{"formula": "TaCu₃S₂Te₂", "sg": "Cmm2, orthorhombic", "case": "+3% uniaxial strain along [010]", "xc": "r²SCAN", "E_strain [meV per atom]": 3.945, "uniaxial normal stress (compression negative) [GPa]": 1.781}